Mo4Mn5CrCo2 [C2/m] was studied in DFT-HSE06, where its unit cell volume equals 285.1 Å³, its number of atoms in the cell equals 24 and its volume per atom equals 11.88 Å³.
Within rVV10, C3H3IN2O3 [P21/m] is found to have a unit cell volume (24 atoms) of 305.6 Å³.
Within rVV10, spinel LiTi2O4 [Fd-3m] is found to have a unit cell volume of 604.8 Å³, a number of atoms in the cell of 56 and a volume per atom of 10.80 Å³.
Within vdW-DF-cx, zinc-blende GaN [F-43m] is found to have a unit cell volume of 93.27 Å³ and a number of formula units Z of 4.
the magnesium zinc cadmium oxide MgZnCdO3 [Cm] was studied in DFT-r2SCAN, where its unit cell volume (Z = 4) equals 317.3 Å³ and its volume per atom equals 13.22 Å³.
Within PET-MAD-S 1.6 (machine-learned potential), Hg2SSe [P3m1] is found to have a unit cell volume of 223.5 Å³ and a number of atoms in the cell of 8.
Within DFT-r2SCAN, the platinum mercury silicide Pt5HgSi [P4/mmm] is found to have a unit cell volume of 112.4 Å³, a number of atoms in the cell of 7 and a volume per atom of 16.06 Å³.
VAlAs2I2 [Cm] was studied in PBE+D3(BJ), where its unit cell volume (Z = 2) equals 312.0 Å³.
C12H12CdCl2N4 [P-1] was studied in r²SCAN+rVV10, where its unit cell volume equals 647.9 Å³ and its number of atoms in the cell equals 62.
Within WC, the barium lanthanum copper oxide BaLaCuO4 [I4mm] is found to have a unit cell volume of 192.9 Å³, a number of atoms in the cell of 14 and a volume per atom of 13.78 Å³.
Nb3RuAs8 [Cm] was studied in DFT-r2SCAN, where its unit cell volume (24 atoms) equals 428.2 Å³.
In2Zr4BC [P-3m1] was studied in MACE-MPA-0 (machine-learned potential), where its unit cell volume equals 150.1 Å³, its number of atoms in the cell equals 8 and its volume per atom equals 18.77 Å³.
Within DFT-r2SCAN, Sc4As3S [Pm-3m] is found to have a unit cell volume (Z = 1) of 158.6 Å³.
Within DFT-r2SCAN, Zr4In intermetallic [Imma] is found to have a unit cell volume (20 atoms) of 449.2 Å³.
rock-salt zirconium mononitride was studied in DFT-PBEsol, where its unit cell volume equals 94.32 Å³ and its number of formula units Z equals 4.
NbWCo6 [P-3m1] was studied in PET-OMat-S (machine-learned potential), where its unit cell volume equals 188.6 Å³ and its number of formula units Z equals 2.